Simulation summary

* Ga8P3As2Sb3 in P3m1, Ge atom occupying a Ga lattice site (next to 1 P and 3 Sb), 1 in 24: hybrid DFT (HSE06) substitution energy 1.3 eV
* MgZr2N3 in Pnma, Cd atom occupying a Mg lattice site, 1 in 8: DFT (r2SCAN) substitution energy 3.3 eV
* Al2BP2As in I-4m2, Sb atom occupying a P lattice site, 1 in 18: hybrid DFT (HSE06) (remark: doubtful: it includes the strain energy of another functional's geometry) substitution energy 1.2 eV
* Y8P3Te4Se in R-3m, Lu atom occupying an Y lattice site (next to 3 P and 3 Te), 1 in 16: hybrid DFT (HSE06) substitution energy 0.4 eV